AgTaF6 (silver hexafluorotantalate) [R-3, No. 148] | r²SCAN | hull distance: 6 meV/atom | atomization energy per atom: 4.97 eV/atom | crystallographic density D_x: 5.16 g/cm³ | formation energy per atom including spin-orbit coupling: -2.957 eV/atom
Hg2IBr3 [Pmm2, No. 25] | r²SCAN+rVV10 | hull distance: 38 meV/atom | atomization energy per atom: 1.68 eV/atom | crystallographic density D_x: 6.20 g/cm³ | formation energy per atom including spin-orbit coupling: -0.452 eV/atom
Fr2AmCl8 [C2/m] | r²SCAN+rVV10 | hull distance: 36 meV/atom | crystallographic density D_x: 4.23 g/cm³
Li2PuO4 [Pnma] | r²SCAN | hull distance: 0.0 meV/atom | atomization energy per atom: 5.09 eV/atom | crystallographic density D_x: 6.73 g/cm³ | formation energy per atom including spin-orbit coupling: -2.614 eV/atom
cesium rubidium sodium antimonide (Cs4RbNaSb2) [P-6m2, No. 187] | r²SCAN+rVV10 | hull distance: 29 meV/atom | atomization energy per atom: 1.88 eV/atom | crystallographic density D_x: 3.81 g/cm³ | formation energy per atom including spin-orbit coupling: -0.546 eV/atom
Ba2Cu(AsO4)2 [C2/m, No. 12] | r²SCAN+U | hull distance: 3 meV/atom | crystallographic density D_x: 4.56 g/cm³
arsenolite (As4O6) [Fd-3m] | r²SCAN+rVV10 | hull distance: 8 meV/atom | atomization energy per atom: 4.23 eV/atom | crystallographic density D_x: 4.03 g/cm³ [experiment: cohesive energy 4.1007 eV per atom (arsenolite, 0 K), density 3.86 g/cm³ (cubic)]
potassium mercury uranium iodide (K2HgUI6) [R3, No. 146] | r²SCAN+U | hull distance: 83 meV/atom | crystallographic density D_x: 4.13 g/cm³
Na3ZnB5O10 [P21/c] | r²SCAN | hull distance: 0.0 meV/atom | atomization energy per atom: 5.79 eV/atom | crystallographic density D_x: 2.72 g/cm³ [experiment: density 2.668 g/cm³ (calculated from X-ray cell, X-ray diffraction)]
C6H14N8O2 [C2/c] | r²SCAN+rVV10 | hull distance: 208 meV/atom | atomization energy per atom: 4.31 eV/atom | crystallographic density D_x: 1.48 g/cm³
CoMnCr2O6 [R3] | r²SCAN+U | hull distance: 27 meV/atom | crystallographic density D_x: 5.36 g/cm³
Tl5YCl8 [C2] | r²SCAN+rVV10 | hull distance: 38 meV/atom | atomization energy per atom: 3.53 eV/atom | crystallographic density D_x: 5.62 g/cm³ | formation energy per atom including spin-orbit coupling: -1.568 eV/atom
barium rhodium iridium oxide (Ba4RhIr2O10) [Cmc2_1, No. 36] | r²SCAN | hull distance: 0.0 meV/atom | atomization energy per atom: 5.30 eV/atom | crystallographic density D_x: 7.85 g/cm³ | formation energy per atom including spin-orbit coupling: -2.000 eV/atom
Fr2AuAs [Cmcm] | r²SCAN+rVV10 | hull distance: 0.0 meV/atom | crystallographic density D_x: 7.98 g/cm³ | formation energy per atom including spin-orbit coupling: -0.562 eV/atom
PbBi2Te2Se2 [R-3m, No. 166] | r²SCAN+rVV10 | hull distance: 0.0 meV/atom | atomization energy per atom: 3.10 eV/atom | crystallographic density D_x: 7.73 g/cm³ | formation energy per atom including spin-orbit coupling: -0.347 eV/atom
C7H8N2O2 [P-1, No. 2] | r²SCAN+rVV10 | hull distance: 284 meV/atom | atomization energy per atom: 4.80 eV/atom | crystallographic density D_x: 1.46 g/cm³